Calculated properties

Within r2SCAN, LaPtGa₅ (space group P4/mmm, tetragonal) is found to have an elastic constant (C11) of 167 GPa, an elastic constant (C12) of 35.3 GPa, an elastic constant (C13) of 49.5 GPa, an elastic constant (C33) of 161 GPa, an elastic constant (C44) of 42.2 GPa and an elastic constant (C66) of 38.2 GPa.

Within r2SCAN, Sc₃ZrO₆ (space group P2₁/m, monoclinic) is found to have a plasma frequency of 1.95 eV, a rms Fermi velocity of 5.18 ×10⁵ m/s, a resistivity times mean free path of 66.6 ×10⁻¹⁶ Ω m², a lowest plasma frequency of 0.53 eV, a highest plasma frequency of 3.28 eV and a resistivity times mean free path along best axis of 23.6 ×10⁻¹⁶ Ω m².

BaSr₃Ir(101) surface (space group P2₁, monoclinic) (top layer half a plane of Sr, then Sr) was studied in r2SCAN+rVV10, where its work function equals 2.58 eV.

Within r2SCAN+rVV10, La₆Te₃SeS₂ (space group C2/m, monoclinic) is found to have a shear modulus of 33.9 GPa, a Young's modulus of 87.5 GPa, a Poisson ratio of 0.29, a density of 6.30 g/cm³, a hydrostatic bulk modulus of 69.3 GPa and a universal anisotropy index of 2.7.

A sheet of PdNb2Te6 (space group C2/m) (1 layer) was studied in r2SCAN+D3(BJ), where its cleavage energy equals 0.44 J/m².

Within HSE06 with spin–orbit coupling, YSc5N6 (space group C2/m) is found to have a undoped Seebeck coefficient (best conducting, 600 K) of -284 μV/K, a undoped Seebeck coefficient (best conducting, 900 K) of -193 μV/K, a undoped Seebeck coefficient (second, 600 K) of -281 μV/K, a undoped Seebeck coefficient (second, 900 K) of -187 μV/K, a undoped Seebeck coefficient (third, 600 K) of -238 μV/K and a undoped Seebeck coefficient (third, 900 K) of -170 μV/K.

Li₃Mn₃VS₈ (space group R3̄m, rhombohedral) was studied in r2SCAN, where its plasma frequency equals 1.59 eV, its rms Fermi velocity equals 1.83 ×10⁵ m/s, its resistivity times mean free path equals 40.9 ×10⁻¹⁶ Ω m², its lowest plasma frequency equals 0.87 eV, its highest plasma frequency equals 1.84 eV and its resistivity times mean free path along best axis equals 30.9 ×10⁻¹⁶ Ω m².

Within r2SCAN, V₃Ga (space group Cmcm, orthorhombic) is found to have a resistivity times mean free path along worst axis of 28.9 ×10⁻¹⁶ Ω m².

ZnGa2Al4 (space group R-3m) was studied in r2SCAN, where its shear modulus equals 21.6 GPa, its Young's modulus equals 59.4 GPa, its Poisson ratio equals 0.38, its density equals 4.63 g/cm³, its hydrostatic bulk modulus equals 81.1 GPa and its universal anisotropy index equals 0.04.

Sc₂Ni₅GaB₂ (space group P4/mbm, tetragonal) was studied in r2SCAN, where its unscreened plasma energy of free electrons equals 3.71 eV, its least unscreened plasma energy over polarisations equals 3.06 eV, its lowest plasmon equals 13.35 eV, its sunlight absorbed by an opaque piece equals 46 %, its daylight through a 10 nm film equals 34 % and its width of hyperbolic range equals 0.00 eV.

InHfS₂ (space group R3̄m, rhombohedral) was studied in r2SCAN, where its states at the Fermi level per eV per atom of its element (In 5s) equals 0.12, its states at the Fermi level per eV per atom of its element (In 5p) equals 0.44, its states at the Fermi level per eV per atom of its element (Hf 5d) equals 0.76 and its states at the Fermi level per eV per atom of its element (S 3p) equals 0.094.

Within r2SCAN+rVV10, C₈H₈Cl₂CoN₂S₂ (space group C2/c, monoclinic) is found to have an electron density of states mass of 4.9 m_e, an effective density of conduction states at 300 K of 2.8e+20 per cm³, a distance to the next conduction band of its spin of 0.00 eV, a distance to the conduction bottom of the other spin of 0.43 eV, a hole mass of 3.0 m_e and a hole density of states mass of 4.3 m_e.